Computed values

formula	symmetry	case	functional	remark	result
C10H8N6Se2Zn	Cmce, #64	S_N defect, 8f position, fractional coordinates 0, 0.1, 0.86, with the compound's decomposition products as reservoirs	r2SCAN+rVV10 with HSE06 band edges	-	midgap formation energy 1.80 eV
BiO6ScZn2	R3, #146	T = 300 K	DFT (r2SCAN)	-	median free path of the heat carriers 47 nm; κ-weighted median phonon speed 3.0 km s⁻¹; median relaxation time τ of the heat carriers 12 ps
Al2Mo	Cmcm, #63	(001) slab, 11.0 Å thin film	hybrid DFT (HSE06)	-	WF 4.1 eV
ZnZr	Pm-3m, #221	-	DFT (r2SCAN)	-	crystal density 7.09 g/cm^3; cohesive energy per atom 3.90 eV atom⁻¹; DOS(EF) 0.158 per eV per atom
CrRh4	I4/m, #87	-	SevenNet-0 (machine-learned potential)	without LO-TO splitting	ω_max(Γ) 202 cm^-1
Ca2Ni3O8	C2/m, #12	-	r2SCAN+U	-	surface V_O formation energy 0.57 eV
Cs3DyS6Tb2	C2/m, #12	Zr_Dy defect	DD-RSH-CAM	further charges may be stable; 4f levels left out	ε(0/1+) − Ev 3.12 eV; Ec − ε(0/1+) 0.56 eV
Ga2N2Sr	R-3m, #166	-	DFT (r2SCAN)	-	volume per atom 14 Å3/atom
Rb3Pm2AcTe6	C2/m	-	r2SCAN+rVV10	4f levels left out	distance to the convex hull 6 meV per atom; crystal density 5.34 g/cm^3
CeFe2P2	I4/mmm, #139	-	DFT (r2SCAN)	-	unscreened free-carrier plasma energy ħω_p 1.89 eV; energy of the lowest-lying plasmon 17.62 eV; −ε′/ε″ (633 nm) 0.02; solar absorptance at zero transmittance 46 %; VLT (10 nm film) 29 %; ⟨ε2^inter⟩ (800–2500 nm) 39
C2Ge3Pb	P3m1, #156	biaxially strained by -0.75% in the (11-20) plane	DFT (r2SCAN)	-	N(E) within ~0.2 eV of EF 0.102 states/eV per atom; strain energy 1.407 meV per atom; mean in-plane stress σ∥ (positive = tensile) -1.573 GPa
GeLa2Pt8	Amm2, #38	-	DFT (r2SCAN)	-	n(Ge 4s) per atom summed over filled states 1.4; barycentre of the filled part of the Ge 4s band referenced to the Fermi energy -9.82 eV; n(Ge 4p) per atom summed over filled states 2.8; barycentre of the filled part of the Ge 4p band referenced to the Fermi energy -4.28 eV
C3Si2Ti	P3m1, #156	biaxially strained by +0.5% in the (10-10) plane	rSCAN	-	strain energy 0.792 meV per atom; mean in-plane stress σ∥ (positive = tensile) 2.344 GPa
Cu2GaAlS4	I-4	(110) surface, ending in CuGaS2 over CuAlS2, from the bulk band edges	hybrid DFT (HSE06)	-	surface electron affinity 3.5 eV
AuIr2La6Ru	R3, #146	-	DFT (r2SCAN)	-	⟨ε2^inter⟩ (800–2500 nm) 33
RhRuSbSc	F-43m, #216	-	DFT (r2SCAN)	-	stiffness coefficient c11 227 GPa; stiffness coefficient c12 156 GPa; stiffness coefficient c44 86.8 GPa
ordered MgP0.5Sb1.5	Cmc21, #36	-	DFT (r2SCAN)	-	Hill shear modulus 14.87 GPa; Hill-averaged Young's modulus 39.65 GPa; VRH Poisson's ratio 0.333; isotropic aggregate VP 3.883 km s⁻¹; polycrystalline shear wave velocity 1.941 km s⁻¹
Rb2ReBr2Cl4	I4/mmm	-	r2SCAN+rVV10	-	calculated energy gap 1.8 eV
Co2F7K3	C2, #5	-	r2SCAN+U and HSE06	-	stiffness coefficient c11 106 GPa; stiffness coefficient c12 36.5 GPa; stiffness coefficient c13 39.0 GPa; stiffness coefficient c22 119 GPa; stiffness coefficient c23 34.6 GPa; stiffness coefficient c33 117 GPa
KFeGaF6	C2/c	-	r2SCAN+U	-	n-type DOS effective mass 0.38 m0; effective density of states for electrons at T = 300 K 5.9e+18 cm^-3; gap to the next-higher conduction band in the same spin channel 0.76 eV; absolute energy difference between the majority- and minority-spin conduction band edges 0.12 eV; hole density-of-states effective mass 27 m0; valence-band effective DOS at 300 K 3.6e+21 cm^-3
CaI6Pu2	C2/m, #12	-	r2SCAN+rVV10	-	mean Bader basin volume V_Bader of Ca 14.5 Å^3; mean Bader basin volume V_Bader of Pu 25.0 Å^3; mean Bader basin volume V_Bader of I 49.9 Å^3
RbKHgBr4	P21/m	-	r2SCAN+rVV10	-	n(Br 4p) per atom summed over filled states 5.6; centre of gravity of the occupied Br 4p states with respect to the top of the valence band -1.24 eV
F5Fr2MoO	I4mm, #107	-	r2SCAN+U	-	saturation magnetisation μ_0M_s 0.057 T
Ni7W	Fm-3m, #225	-	DFT-LDA	doubtful	magnetic moment per atom 0.0 μB per atom
HfNiRhIn	F-43m	on the lattice of HfRuRhIn	DFT (r2SCAN)	-	N(E) within ~0.2 eV of EF 0.650 states/eV per atom; mean Fermi velocity ⟨vF⟩ 4.387 10⁵ m/s; largest single-site spin moment (m_max) 0.000 μ_B; orientationally averaged unscreened plasma frequency 4.685 eV; ρ × λ (directional average) 10.70 10⁻¹⁶ Ω m²
PdSe6Ta2	C2/m, #12	-	rev-vdW-DF2	-	crystal density 7.83 g/cm^3; decomposition energy (negative if stable) -11 meV per atom; DOS(EF) 0.18 per eV per atom
In4NbRh6Ti	Cmmm, #65	-	PET-MAD-S 1.6 (machine-learned potential)	doubtful: it relaxed to a cell whose proportions differ from the given one's by over 8%	heat of formation -0.6 eV atom⁻¹
La2ScZn3	P63/mmc, #194	-	DFT (r2SCAN)	-	real part of the dielectric constant at a wavelength of 633 nm -11; imaginary part of the dielectric function at 633 nm 22
Gd(SH)2Cl	P21/m	-	r2SCAN+rVV10	-	mh* along b 0.57 m0; hole effective mass along a direction 8° from [10−1] 1.3 m0; hole effective mass along a direction 10° from [101] 2.2 m0
AsFRhSr	P4/nmm, #129	-	DFT (r2SCAN)	-	μ_Rh 0.29 μ_B
In2NbSe6Ta2	R32, #155	-	DFT (r2SCAN)	-	interband ε2 at 0.5 eV 2.4; interband ε2 at 0.75 eV 0.93; interband ε2 at 1 eV 4.0; interband ε2 at 1.25 eV 4.4; interband ε2 at 1.5 eV 9.6; interband ε2 at 2 eV 6.0
P2Se6Ti	R3, #146	-	r2SCAN+rVV10	-	distance to the convex hull 0.0 meV per atom; cohesive energy per atom 3.65 eV atom⁻¹; crystal density 4.19 g/cm^3